DFT results

Crystal  Space group  Method  Result
Cu4Zn5Ga  C2/m, #12  r²SCAN  Cu 3d electron count per atom (filled states) 9.8; normalized first moment of the occupied Cu 3d projected density of states about EF -3.59 eV; Zn 3d electron count per atom (filled states) 10; normalized first moment of the occupied Zn 3d projected density of states about EF -7.67 eV; Ga 4s electron count per atom (filled states) 1.5; normalized first moment of the occupied Ga 4s projected density of states about EF -6.86 eV
SrCrN2  Cmce, #64  r²SCAN  electric field gradient Vzz at Sr -8.89 ×10²¹ V/m²; asymmetry parameter of the electric field gradient at Sr 0.39; magnitude of e²qQ/h at the Sr site 65.6 MHz; highest NQR transition frequency for Sr 10.8 MHz; electric field gradient Vzz at Cr 3.23 ×10²¹ V/m²; asymmetry parameter of the electric field gradient at Cr 0.46